First-principles data

According to r2SCAN, CrThS3 [Pnma] has a current spin polarization along the optimal direction of 0.00 %, a largest altermagnetic band splitting of 0.00 eV, an average AM spin splitting of 0.000 eV and an E(lowest non-altermagnetic order) − E(lowest altermagnetic order) of -3.0 meV per magnetic atom. According to r2SCAN+rVV10, InAgSeS [I2₁2₁2₁, No. 24] has a mean atoms-in-molecules (AIM) basin volume for Ag of 22.9 Å^3, a mean atoms-in-molecules (AIM) basin volume for In of 20.0 Å^3, a mean atoms-in-molecules (AIM) basin volume for Se of 32.3 Å^3 and a mean atoms-in-molecules (AIM) basin volume for S of 27.9 Å^3.